[r2SCAN with HSE06 band edges] Ga4CdAs4Se (R3m), C dopant on an As site, site 3a at 0 0 0.85: (0/−) level relative to the valence band maximum = 0.04 eV, (0/−) level's depth below the conduction band minimum = 1.07 eV
[DD-RSH-CAM] Bi3TeO9B (P63), vacancy on the O sublattice, site 6c at 0.21 0.75 0.34 (remark: further charges may be stable): (2+/0) level relative to the valence band maximum = 2.37 eV, (2+/0) level's depth below the conduction band minimum = 2.48 eV
[r2SCAN+rVV10 with HSE06 band edges] MoWSe4 (P-6m2), N dopant on a Se site, site 2h at 1/3 2/3 0.13: (0/−) level relative to the valence band maximum = 0.43 eV, (0/−) level's depth below the conduction band minimum = 0.99 eV
[DD-RSH-CAM] ZrBaO3 (R-3c), Zr-on-Ba antisite defect: (2+/+) level relative to the valence band maximum = 4.67 eV, (2+/+) level's depth below the conduction band minimum = 1.16 eV, (+/0) level relative to the valence band maximum = 5.31 eV, (+/0) level's depth below the conduction band minimum = 0.51 eV, (0/−) level relative to the valence band maximum = 5.47 eV, (0/−) level's depth below the conduction band minimum = 0.36 eV
[r²SCAN] a-O63.64La18.18Si18.18, N dopant on an O site, mean over sites (remark: the same calculation in HSE06 failed its lab check; a learned potential made the glass): (+/0) level relative to the valence band maximum = 1.03 eV, (0/−) level relative to the valence band maximum = 1.40 eV, (+/−) level relative to the valence band maximum = 1.22 eV
[r²SCAN] a-O71.43Ta28.57, Ti dopant on a Ta site, mean over sites (remark: the same calculation in HSE06 failed its lab check; a learned potential made the glass): (0/−) level relative to the valence band maximum = 0.34 eV, (−/2−) level relative to the valence band maximum = 3.74 eV, (2−/3−) level relative to the valence band maximum = 3.96 eV, (−/3−) level relative to the valence band maximum = 3.85 eV
[r2SCAN with HSE06 band edges] TmNa2RbF6 (R3), vacancy on the F sublattice, site 9b at 0.01 0.34 0.13 (remark: 4f levels left out): (+/0) level relative to the valence band maximum = 7.06 eV, (+/0) level's depth below the conduction band minimum = 1.46 eV, (0/−) level relative to the valence band maximum = 8.03 eV, (0/−) level's depth below the conduction band minimum = 0.50 eV
[r2SCAN+rVV10 with HSE06 band edges] Ga7AlSb8 (F-43m), V on Ga's site, site 24g at 0.0 0.25 0.25 (remark: further charges may be stable): (0/−) level relative to the valence band maximum = 0.71 eV, (0/−) level's depth below the conduction band minimum = 0.22 eV
[DD-RSH-CAM] spinel MgEr2Se4, Li dopant on a Mg site (remark: further charges may be stable; 4f levels left out): (0/−) level relative to the valence band maximum = 0.24 eV, (0/−) level's depth below the conduction band minimum = 2.39 eV
[HSE06] Te2SeO7 (Pmn21), Mn dopant on a Te site: (+/0) level relative to the valence band maximum = 0.28 eV, (+/0) level's depth below the conduction band minimum = 4.27 eV, (0/−) level relative to the valence band maximum = 1.37 eV, (0/−) level's depth below the conduction band minimum = 3.18 eV, (−/2−) level relative to the valence band maximum = 3.32 eV, (−/2−) level's depth below the conduction band minimum = 1.23 eV
[r2SCAN with HSE06 band edges] CoSbS3 (Pnma), vacancy on the S sublattice, site 4c at 0.28 0.25 0.21 (remark: further charges may be stable): (0/−) level relative to the valence band maximum = 0.78 eV, (0/−) level's depth below the conduction band minimum = 0.27 eV
[HSE06] V2ZnO6 (Pbcn), F dopant on an O site, site 8d at 0.25 0.36 0.4 (remark: further charges may be stable): (+/0) level relative to the valence band maximum = 2.31 eV, (+/0) level's depth below the conduction band minimum = 1.20 eV
[HSE06] ZnTe, H interstitial: (+/−) level relative to the valence band maximum = 1.14 eV, (+/−) level's depth below the conduction band minimum = 1.10 eV
[r2SCAN with HSE06 band edges] BeMgSe2 (I-42d), interstitial Se (remark: further charges may be stable): (2+/0) level relative to the valence band maximum = 0.45 eV, (2+/0) level's depth below the conduction band minimum = 3.20 eV, (−/2−) level relative to the valence band maximum = 3.51 eV, (−/2−) level's depth below the conduction band minimum = 0.14 eV
[HSE06] 15R-SiC, Li interstitial: (+/0) level relative to the valence band maximum = 2.81 eV, (+/0) level's depth below the conduction band minimum = 0.05 eV
[r2SCAN with HSE06 band edges] SrGeTeO6 (P312), Cr dopant on a Te site (remark: further charges may be stable): (−/2−) level relative to the valence band maximum = 3.98 eV, (−/2−) level's depth below the conduction band minimum = 1.14 eV
[HSE06] ZnSr2O3 (Pnma), F dopant on an O site, site 4c at 0.17 0.25 0.77 (remark: further charges may be stable): (+/0) level relative to the valence band maximum = 4.27 eV, (+/0) level's depth below the conduction band minimum = 0.03 eV
[DD-RSH-CAM] orthorhombic SiAs2, O dopant on an As site, site 4g at 0.17 0.29 0: (+/0) level relative to the valence band maximum = 0.40 eV, (+/0) level's depth below the conduction band minimum = 1.12 eV, (0/−) level relative to the valence band maximum = 1.05 eV, (0/−) level's depth below the conduction band minimum = 0.48 eV
[r2SCAN with HSE06 band edges] SrZnPF (P4/nmm), F vacancy: (+/0) level relative to the valence band maximum = 1.70 eV, (+/0) level's depth below the conduction band minimum = 0.02 eV
[HSE06] MgHg2Se3 (Imm2), Al on Mg's site: (+/0) level relative to the valence band maximum = 0.97 eV, (+/0) level's depth below the conduction band minimum = 0.00 eV
[r2SCAN with HSE06 band edges] pyrochlore Sn2Lu2O7, Cl dopant on an O site, site 8a at 0.12 0.12 0.12 (remark: further charges may be stable): (+/−) level relative to the valence band maximum = 4.19 eV, (+/−) level's depth below the conduction band minimum = 0.22 eV
[r2SCAN with HSE06 band edges] ZnMg2P2 (P3m1), C dopant on a P site, site 1c at 2/3 1/3 0.13: (0/−) level relative to the valence band maximum = 0.01 eV, (0/−) level's depth below the conduction band minimum = 1.64 eV
[r2SCAN with HSE06 band edges] Sc4In2O9 (P-3c1), O vacancy, site 6f at 0.31 0 0.25: (−/2−) level relative to the valence band maximum = 4.98 eV, (−/2−) level's depth below the conduction band minimum = 0.44 eV
[r²SCAN] baddeleyite-type HfO2, Al dopant on a Hf site next to the Cu interstitial: (3+/2+) level relative to the valence band maximum = -0.34 eV, (2+/+) level relative to the valence band maximum = 0.64 eV, (+/0) level relative to the valence band maximum = 2.09 eV, (0/2−) level relative to the valence band maximum = 4.40 eV
[DD-RSH-CAM] SnBeAsP (I212121), vacancy on the P sublattice: (+/0) level relative to the valence band maximum = 0.58 eV, (+/0) level's depth below the conduction band minimum = 0.82 eV, (0/−) level relative to the valence band maximum = 0.90 eV, (0/−) level's depth below the conduction band minimum = 0.51 eV
[HSE06] Sc2TeSe2 (Immm), Sc vacancy: (+/3−) level relative to the valence band maximum = 0.39 eV, (+/3−) level's depth below the conduction band minimum = 0.95 eV
[PBE0] BN (F-43m), vacancy on the N sublattice (remark: v_N can rearrange into a lower defect): (3+/2+) level relative to the valence band maximum = 0.87 eV, (2+/+) level relative to the valence band maximum = 1.02 eV, (+/0) level relative to the valence band maximum = 5.03 eV, (0/−) level relative to the valence band maximum = 5.09 eV
[r2SCAN with HSE06 band edges] BeZnGe2N4 (I-4), Gd dopant on a Zn site (remark: 4f levels left out): (+/0) level relative to the valence band maximum = 3.79 eV, (+/0) level's depth below the conduction band minimum = 0.04 eV
[r2SCAN+rVV10 with HSE06 band edges] rhombohedral Bi2Te3 (R-3m), Pb on Bi's site: (0/−) level relative to the valence band maximum = 0.00 eV, (0/−) level's depth below the conduction band minimum = 0.85 eV
[r2SCAN+rVV10 with HSE06 band edges] In2Ba4Te2Se5 (P4/mbm), K dopant on a Ba site, site 4e at 0 0 0.29 (remark: further charges may be stable): (0/−) level relative to the valence band maximum = 0.49 eV, (0/−) level's depth below the conduction band minimum = 2.18 eV
[HSE06] Zn4CdSe5 (I-4m2), vacancy on the Zn sublattice, site 4e at 0 0 0.39 (remark: further charges may be stable): (2+/0) level relative to the valence band maximum = 0.34 eV, (2+/0) level's depth below the conduction band minimum = 1.77 eV, (0/2−) level relative to the valence band maximum = 0.66 eV, (0/2−) level's depth below the conduction band minimum = 1.45 eV
[HSE06] Ca2Ge7O16 (P-4b2), Cl dopant on an O site, site 8i at 0.07 0.86 0.34: (+/−) level relative to the valence band maximum = 4.25 eV, (+/−) level's depth below the conduction band minimum = 0.85 eV